DFT results

1. K2MgPuSe4 (P2/m): r²SCAN+rVV10 cell volume V 220.3 Å³, number of formula units Z 1, volume per atom 27.54 Å³